DFT results

- Ac2O2(CN2) in P-3m1, No. 164: r2SCAN electric field gradient (EFG) Vzz at actinium nuclei 20.3 ×10²¹ V/m², quadrupole asymmetry parameter for actinium 0.00, electric field gradient (EFG) Vzz at carbon nuclei -4.02 ×10²¹ V/m², quadrupole asymmetry parameter for carbon 0.00, electric field gradient (EFG) Vzz at oxygen nuclei -0.37 ×10²¹ V/m², quadrupole asymmetry parameter for oxygen 0.00